* In<sub>2</sub>KRbCl<sub>4</sub> (P2/m): r²SCAN+SOC spin splitting of the valence band 0.00 meV, spin-splitting parameter α of the valence band 0.00 eV Å, spin splitting of the conduction band 0.00 meV, conduction band spin splitting parameter α<sub>c</sub> 0.00 eV Å